{"formula": "barium sulfite", "sg": "P2₁/m", "xc": "r2SCAN shifted to the HSE06 gap", "refractive index at 589 nm (at 19° from c)": 1.71, "refractive index at 589 nm (along b)": 1.79, "refractive index at 589 nm (at 35° from a)": 1.80}
{"formula": "ZnWF6", "sg": "R-3", "xc": "r2SCAN+U shifted to the HSE06 gap", "refractive index at 589 nm (across c)": 1.62, "refractive index at 589 nm (along c)": 1.63}
{"formula": "Cl₆Cs₂TiTl", "sg": "P1̄", "xc": "r2SCAN+U+rVV10 shifted to the HSE06 gap", "refractive index at 589 nm (at 28° from c)": 1.84, "refractive index at 589 nm (at 37° from a)": 1.85, "refractive index at 589 nm (at 57° from b)": 1.86}
{"formula": "C₂Cl₂O₂", "sg": "Pbca", "xc": "r2SCAN+rVV10 shifted to the HSE06 gap", "refractive index at 589 nm (along a)": 1.63, "refractive index at 589 nm (along b)": 1.77, "refractive index at 589 nm (along c)": 1.80}
{"formula": "ordered Cs₀.₂₅K₀.₇₅H", "sg": "I4/mmm", "xc": "r2SCAN+rVV10 shifted to the HSE06 gap", "refractive index at 589 nm (across c)": 1.68, "refractive index at 589 nm (along c)": 1.67}
{"formula": "bismuth orthoborate", "sg": "R3m", "xc": "r2SCAN shifted to the HSE06 gap", "refractive index at 589 nm (across c)": 2.17, "refractive index at 589 nm (along c)": 2.02}
{"formula": "Bi₄Cl₂I₂O₁₆Te₂", "sg": "Cc", "xc": "r2SCAN shifted to the HSE06 gap+SOC", "refractive index at 589 nm (at 28° from c)": 2.19, "refractive index at 589 nm (at 14° from a)": 2.25, "refractive index at 589 nm (along b)": 2.26}
{"formula": "Fr₂CuCr₄O₁₄·2H₂O", "sg": "P1̄", "xc": "r2SCAN+U shifted to the HSE06 gap", "refractive index at 589 nm (at 34° from a)": 1.85, "refractive index at 589 nm (at 35° from b)": 1.92, "refractive index at 589 nm (at 36° from c)": 1.95}
{"formula": "C₆H₁₂O₂N₂", "sg": "P1̄", "xc": "r2SCAN+rVV10 shifted to the HSE06 gap", "refractive index at 589 nm (at 51° from b)": 1.54, "refractive index at 589 nm (at 27° from c)": 1.65, "refractive index at 589 nm (at 4° from a)": 1.75}
{"formula": "BiLaRb₂Se₄", "sg": "P2/m", "xc": "r2SCAN+rVV10 shifted to the HSE06 gap", "refractive index at 589 nm (nearly perpendicular to the ab plane)": 2.62, "refractive index at 589 nm (at 5° from a)": 2.90, "refractive index at 589 nm (along b)": 2.99}
{"formula": "Cl₆GaK₂Ti", "sg": "P1̄", "xc": "r2SCAN+U+rVV10 shifted to the HSE06 gap", "refractive index at 589 nm (at 14° from b)": 1.91, "refractive index at 589 nm (nearly perpendicular to the bc plane)": 1.94, "refractive index at 589 nm (at 39° from c)": 1.95}
{"formula": "Rb2GdTbS4", "sg": "P-3m1", "xc": "r2SCAN+rVV10 shifted to the HSE06 gap", "refractive index at 589 nm (across c)": 2.31, "refractive index at 589 nm (along c)": 2.19}
{"formula": "PaHTeSe", "sg": "R3m", "xc": "r2SCAN+rVV10 shifted to the HSE06 gap", "refractive index at 589 nm (across c)": 4.59, "refractive index at 589 nm (along c)": 4.06}
{"formula": "Na2Gd2Ti3O10", "sg": "I4/mmm", "xc": "r2SCAN shifted to the HSE06 gap", "refractive index at 589 nm (across c)": 2.16, "refractive index at 589 nm (along c)": 2.19}
{"formula": "selenium tetrafluoride", "sg": "P2₁2₁2₁", "xc": "r2SCAN+rVV10 shifted to the HSE06 gap", "refractive index at 589 nm (along a)": 1.54, "refractive index at 589 nm (along b)": 1.63, "refractive index at 589 nm (along c)": 1.64}
{"formula": "BaMoN₃Na", "sg": "C2/c", "xc": "r2SCAN shifted to the HSE06 gap", "refractive index at 589 nm (at 12° from a)": 2.88, "refractive index at 589 nm (along b)": 2.89, "refractive index at 589 nm (at 22° from c)": 4.26}